Compound	Symmetry	System	Theory	Formation energy of the defect with the Fermi level at mid-gap, under growth conditions that favour it [eV]
As2K2Pd	#63	hydrogen interstitial defect	the study of a defect (r²SCAN, against HSE06's band edges)	1.44
PbTiO3	R3m	Al on Ti's site	the study of a defect (r²SCAN, against HSE06's band edges, with one trapped carrier's self-interaction removed)	-0.03
CdCuPS4	#82	copper vacancy	the study of a defect (r²SCAN, against HSE06's band edges)	-0.43
AlO2Tl	#155	substitutional magnesium on the aluminum site	the study of a defect (r²SCAN, against HSE06's band edges, with one trapped carrier's self-interaction removed)	0.63